At the DFT (r2SCAN) level, AuAgBa$_4$O$_6$ (space group Cmcm) shows a rms displacement at 298 K (Ag, a) of 0.077 Å, a rms displacement at 298 K (Ag, b) of 0.091 Å, a rms displacement at 298 K (Ag, c) of 0.099 Å, a rms displacement at 298 K (Ba, a) of 0.078 Å, a rms displacement at 298 K (Ba, b) of 0.096 Å and a rms displacement at 298 K (Ba, c) of 0.097 Å.

According to r2SCAN+rVV10, C$_{10}$H$_{21}$ClN$_2$O (space group P2$_1$) has an electron effective mass of 6.20 electron masses.